First-principles data

1. NiGa2O4 [Imma]: r2SCAN+U+rVV10 bulk elastic modulus 216 GPa
2. Rh5CuGa6 [Immm, #71]: r2SCAN C44 67.2 GPa, C55 7.1 GPa, C66 79.4 GPa
3. Zr6Cr3Ir2Pd [Cmmm, #65]: HSE06 atomic volume 17.9 Å³/atom
4. Sr2Mg4Pt2SnPb [Amm2, #38]: HSE06 atomic volume 25.2 Å³/atom
5. Sc2RhB6 [Pbam, #55]: r2SCAN C44 155 GPa, C55 155 GPa, C66 222 GPa
6. Cs3La2CeS6 [C2/m]: r2SCAN+rVV10 shifted to the HSE06 gap direct absorption onset at α = 1 μm⁻¹ 3.20 eV, calculated onset–gap separation (E_onset − E_gap) 0.31 eV, direct absorption onset at α = 10 μm⁻¹ 5.21 eV, α_dir(589 nm) 0.00 per μm, ideal PCE at 0.5 μm absorber thickness (direct transitions only) 2.3 %
7. β-quartz BeF2, p-type carriers: HSE06 + SOC (remark: The holes are so heavy that they may hop rather than move in bands, which the calculation assumes) thermoelectric power (TEP) at 300 K with doping of 1e+18 per cubic centimetre 849 μV/K, thermoelectric power (TEP) at 300 K with doping of 1e+19 per cubic centimetre 651 μV/K, thermoelectric power (TEP) at 300 K with doping of 1e+20 per cubic centimetre 453 μV/K, thermoelectric power (TEP) at 300 K with doping of 1e+21 per cubic centimetre 256 μV/K
8. Mg4TiN4 [P-1], interstitial Ti: DD-RSH-CAM transition level ε(+3/+4) measured from the VBM 1.83 eV, transition level ε(+3/+4) measured down from the CBM 1.42 eV